First-principles data

Mn2WF7 (C2/m) by r2SCAN+U => theoretical density 4.53 g/cm³, formation energy with respect to competing phases 63 meV/atom
YCd3In4 (P4/mmm) by GGA-PBE => theoretical density 7.43 g/cm³, formation energy with respect to competing phases 69 meV/atom, atomisation energy per atom 2.10 eV per atom, N(EF) 0.45 per eV per atom
Ca2Ni3Ga (R-3m) by r²SCAN => theoretical density 5.61 g/cm³, formation energy with respect to competing phases 30 meV/atom, atomisation energy per atom 3.77 eV per atom, N(EF) 0.51 per eV per atom
Gd4Ir3Pd (Im-3m) by r²SCAN => theoretical density 13.09 g/cm³, formation energy with respect to competing phases 11 meV/atom, atomisation energy per atom 5.99 eV per atom, N(EF) 0.36 per eV per atom